Computed values

We ran DFT-LDA on orthorhombic CdMg₃TeSSe₂ (space group Amm2) and found that its volume of the conventional unit cell is 430.2 Å³ and its number of formula units Z is 2. When monoclinic CeP₇ (space group P2₁/c) is calculated with r²SCAN, the volume of the conventional unit cell is 647.4 Å³, the number of atoms in the cell is 32 and the volume per atom is 20.23 Å³. When tetragonal Ba₄Mg₄AlGa₃ (space group I4mm) is calculated with GGA-PBEsol, the volume of the conventional unit cell is 715.4 Å³ and the number of formula units Z is 2. We ran r²SCAN+U on rhombohedral FrPuF₆ (space group R3̄) and found that its volume of the conventional unit cell (hexagonal axes, 24 atoms) is 481.7 Å³ and its volume per atom is 20.07 Å³.